First-principles data

Calculations on orthorhombic V₃Cu intermetallic in Cmmm with PBEsol+DMFT yield a Sommerfeld coefficient γ of 10.888 mJ/(mol K²).